First-principles data

A15 niobium-tin (Pm-3n) by r2SCAN-L -> cell volume V 150.0 Å³, number of atoms in the cell 8
TiCu3F8 (P1) by r2SCAN+U -> cell volume V 153.8 Å³, number of formula units Z 1, volume per atom 12.82 Å³
ScCuK2F6 (Fm-3m) by DFT (r2SCAN) -> cell volume V (Z = 4) 590.0 Å³, volume per atom 14.75 Å³
TiSiO4 (P-421m) by SevenNet-0 (machine-learned potential) -> cell volume V (12 atoms) 111.8 Å³
Rh5Pd3Ta (Imm2) by DFT (PBEsol) -> cell volume V (18 atoms) 255.0 Å³, volume per atom 14.17 Å³
RhZr3N (Cmcm) by PET-MAD-S 1.6 (machine-learned potential) -> cell volume V 336.7 Å³, number of atoms in the cell 20
CdNa2Cs2P2 (R-3m) by DFT (r2SCAN) -> cell volume V (hexagonal axes) 760.8 Å³, number of formula units Z 3
Y3CaLi2S6 (C2/m) by SG4 -> cell volume V (Z = 2) 483.6 Å³